Rh5IrS8 (space group F-43m, no. 216)
functional: r2SCAN meta-GGA
remark: metallic, and in good metals electrons carry most of the heat
ratio of bulk modulus to shear modulus: 5.79
v_l: 5.24 km s⁻¹
shear wave velocity: 1.96 km s⁻¹
average speed of sound: 2.23 km s⁻¹
Debye temperature T_D: 259 K
theoretical minimum κ_L: 0.78 W m-1 K-1

Cu2ZrTeS2 (space group C2/m)
functional: r2SCAN meta-GGA
ratio of bulk modulus to shear modulus: 2.53
v_l: 3.24 km s⁻¹
shear wave velocity: 1.65 km s⁻¹
average speed of sound: 1.85 km s⁻¹
Debye temperature T_D: 199 K
theoretical minimum κ_L: 0.48 W m-1 K-1

La2Mg4IrCu (space group Amm2, no. 38)
functional: r2SCAN meta-GGA
remark: metallic, and in good metals electrons carry most of the heat
ratio of bulk modulus to shear modulus: 2.38
v_l: 3.98 km s⁻¹
shear wave velocity: 2.06 km s⁻¹
average speed of sound: 2.31 km s⁻¹
Debye temperature T_D: 242 K
theoretical minimum κ_L: 0.56 W m-1 K-1

Sr2RhAg (space group P21/m, no. 11)
functional: r2SCAN meta-GGA
remark: metallic, and in good metals electrons carry most of the heat
ratio of bulk modulus to shear modulus: 2.06
v_l: 3.32 km s⁻¹
shear wave velocity: 1.80 km s⁻¹
average speed of sound: 2.01 km s⁻¹
Debye temperature T_D: 197 K
theoretical minimum κ_L: 0.42 W m-1 K-1